crystal; space group; functional; result
Ca2OTe; P4/nmm; PBEsol; volume of the conventional unit cell (8 atoms) 177.9 Å³
SnSiO4; P-3m1; r2SCAN; "volume of the conventional unit cell 261.8 Å³; number of formula units Z 2"
Pd₅As₃; P2₁/m, No. 11; r²SCAN+rVV10; "volume of the conventional unit cell 517.4 Å³; number of formula units Z 4"
Nb2O5; Pmmn; SevenNet-l3i5+D3(BJ) (machine-learned potential); volume of the conventional unit cell (Z = 2) 202.7 Å³